| formula | space group | theory | unit cell volume [Å³] | number of atoms in the cell |
|---|---|---|---|---|
| Ba2CdP2 | Cmc21 | r²SCAN | 615.6 | 20 |